Simulation summary

[r²SCAN] B4HfRu in Cmmm: absolute value of eQV_zz/h at the ruthenium nucleus = 9.78 MHz, highest ν_NQR(Ru) = 2.76 MHz
[r²SCAN+U] Ce2AlVO6 in P21/c: absolute value of eQV_zz/h at the vanadium nucleus = 10.5 MHz, highest ν_NQR(V) = 2.26 MHz
[r²SCAN+rVV10] Cs2Cu2ZrS4 in C222: absolute value of eQV_zz/h at the zirconium nucleus = 27.0 MHz, highest ν_NQR(Zr) = 8.11 MHz, V_zz(S) = 6.11 ×10²¹ V/m², η of the EFG at S = 0.62, absolute value of eQV_zz/h at the sulfur nucleus = 10.3 MHz, highest ν_NQR(S) = 5.45 MHz
[r²SCAN] Al3Ga2IrSc3 in P-62m: absolute value of eQV_zz/h at the gallium nucleus = 18.7 MHz, highest ν_NQR(Ga) = 9.34 MHz, V_zz(Al) = -2.15 ×10²¹ V/m², η of the EFG at Al = 0.60, absolute value of eQV_zz/h at the aluminum nucleus = 7.62 MHz, highest ν_NQR(Al) = 2.15 MHz
[r²SCAN] Al2Cs2H6O7 in Aea2: absolute value of eQV_zz/h at the aluminum nucleus = 4.33 MHz, highest ν_NQR(Al) = 1.26 MHz
[r²SCAN] Zr3Ir2PtAl3 in P-62m: absolute value of eQV_zz/h at the aluminum nucleus = 3.77 MHz, highest ν_NQR(Al) = 1.12 MHz
[r²SCAN] ILaO9V2 in Pbcm: absolute value of eQV_zz/h at the iodine nucleus = 892 MHz, highest ν_NQR(I) = 267 MHz
[r²SCAN] CoPZr in Pnma: absolute value of eQV_zz/h at the cobalt nucleus = 19.8 MHz, highest ν_NQR(Co) = 4.21 MHz, V_zz(P) = 3.37 ×10²¹ V/m², η of the EFG at P = 0.02
[r²SCAN+U] CoMgO3 in Pnma: absolute value of eQV_zz/h at the cobalt nucleus = 139 MHz, highest ν_NQR(Co) = 29.4 MHz
[r²SCAN+U] ZnMnSnO4 in P4122: absolute value of eQV_zz/h at the manganese nucleus = 7.88 MHz, highest ν_NQR(Mn) = 2.34 MHz, V_zz(Sn) = -0.22 ×10²¹ V/m², η of the EFG at Sn = 0.91
[r²SCAN+rVV10] Bi2CsNaPd in Cmcm: absolute value of eQV_zz/h at the sodium nucleus = 2.03 MHz, highest ν_NQR(Na) = 1.02 MHz, V_zz(Bi) = 53.8 ×10²¹ V/m², η of the EFG at Bi = 0.14, absolute value of eQV_zz/h at the bismuth nucleus = 549 MHz, highest ν_NQR(Bi) = 91.4 MHz
[r²SCAN] LaRuAl4 in Pmma: absolute value of eQV_zz/h at the ruthenium nucleus = 32.2 MHz, highest ν_NQR(Ru) = 9.18 MHz
[r²SCAN] AlPdPt2 in P4/mbm: absolute value of eQV_zz/h at the aluminum nucleus = 11.9 MHz, highest ν_NQR(Al) = 3.51 MHz
[r²SCAN] BaF8Mg2 in C2/m: absolute value of eQV_zz/h at the magnesium nucleus = 6.77 MHz, highest ν_NQR(Mg) = 1.88 MHz
[r²SCAN] InS (indium(II) sulfide) in I4/mmm: absolute value of eQV_zz/h at the sulfur nucleus = 4.34 MHz, highest ν_NQR(S) = 2.17 MHz
[r²SCAN] EuGdMg2 in P4/mmm: absolute value of eQV_zz/h at the gadolinium nucleus = 176 MHz, highest ν_NQR(Gd) = 88.3 MHz, V_zz(Mg) = -0.23 ×10²¹ V/m², η of the EFG at Mg = 0.32, absolute value of eQV_zz/h at the magnesium nucleus = 1.09 MHz, highest ν_NQR(Mg) = 0.321 MHz
[r²SCAN+rVV10] wurtz-stannite AgCd2GaSe4: absolute value of eQV_zz/h at the gallium nucleus = 1.51 MHz, highest ν_NQR(Ga) = 0.830 MHz
[r²SCAN+U] CoO6Sr3Zn in C2/c: absolute value of eQV_zz/h at the cobalt nucleus = 146 MHz, highest ν_NQR(Co) = 30.6 MHz
[r²SCAN] Cr2Se4Zr in C2/m: absolute value of eQV_zz/h at the zirconium nucleus = 10.5 MHz, highest ν_NQR(Zr) = 2.95 MHz
[r²SCAN] CoNbNi6 in C2/m: absolute value of eQV_zz/h at the cobalt nucleus = 46.8 MHz, highest ν_NQR(Co) = 9.97 MHz
[r²SCAN] Co2Sc2Si in Immm: absolute value of eQV_zz/h at the cobalt nucleus = 5.06 MHz, highest ν_NQR(Co) = 0.991 MHz, V_zz(Si) = 3.63 ×10²¹ V/m², η of the EFG at Si = 0.90
[r²SCAN+rVV10] Br3Ca2EuSb in P4/mmm: absolute value of eQV_zz/h at the europium nucleus = 362 MHz, highest ν_NQR(Eu) = 109 MHz, V_zz(Sb) = -3.75 ×10²¹ V/m², η of the EFG at Sb = 0.00, absolute value of eQV_zz/h at the antimony nucleus = 49.2 MHz, highest ν_NQR(Sb) = 14.8 MHz
[r²SCAN] Mo2Si6Ta in C222: absolute value of eQV_zz/h at the molybdenum nucleus = 1.50 MHz, highest ν_NQR(Mo) = 0.442 MHz
[r²SCAN] Zr6CuSb2 in P-62m: absolute value of eQV_zz/h at the antimony nucleus = 40.1 MHz, highest ν_NQR(Sb) = 12.0 MHz
[r²SCAN+rVV10] Bi2Sb2Y5 in Cmce: absolute value of eQV_zz/h at the antimony nucleus = 46.4 MHz, highest ν_NQR(Sb) = 13.5 MHz
[r²SCAN] CTiZr in Pmmn: absolute value of eQV_zz/h at the titanium nucleus = 32.1 MHz, highest ν_NQR(Ti) = 6.84 MHz, V_zz(C) = -0.34 ×10²¹ V/m², η of the EFG at C = 0.77
[r²SCAN] PdZn2Zr in Pmmn: absolute value of eQV_zz/h at the palladium nucleus = 75.3 MHz, highest ν_NQR(Pd) = 21.0 MHz, V_zz(Zn) = 1.22 ×10²¹ V/m², η of the EFG at Zn = 0.81, absolute value of eQV_zz/h at the zinc nucleus = 3.60 MHz, highest ν_NQR(Zn) = 0.982 MHz
[r²SCAN] CGaSc2Ti in P4/mmm: absolute value of eQV_zz/h at the titanium nucleus = 94.7 MHz, highest ν_NQR(Ti) = 20.3 MHz, V_zz(Ga) = -2.43 ×10²¹ V/m², η of the EFG at Ga = 0.00, absolute value of eQV_zz/h at the gallium nucleus = 10.0 MHz, highest ν_NQR(Ga) = 5.02 MHz
[r²SCAN+rVV10] Cs6Au3Br2Cl in C2/m: absolute value of eQV_zz/h at the chlorine nucleus = 0.253 MHz, highest ν_NQR(Cl) = 0.127 MHz
[r²SCAN+U] Br6CsKPu in Cc: absolute value of eQV_zz/h at the potassium nucleus = 0.451 MHz, highest ν_NQR(K) = 0.236 MHz
[r²SCAN] O6PbRaTiZr in P4mm: absolute value of eQV_zz/h at the zirconium nucleus = 56.5 MHz, highest ν_NQR(Zr) = 16.9 MHz, V_zz(Ti) = -4.45 ×10²¹ V/m², η of the EFG at Ti = 0.00, absolute value of eQV_zz/h at the titanium nucleus = 26.6 MHz, highest ν_NQR(Ti) = 5.70 MHz
[r²SCAN] AlC2N4Na in Pbcn: absolute value of eQV_zz/h at the aluminum nucleus = 1.13 MHz, highest ν_NQR(Al) = 0.326 MHz, V_zz(C) = -4.10 ×10²¹ V/m², η of the EFG at C = 0.06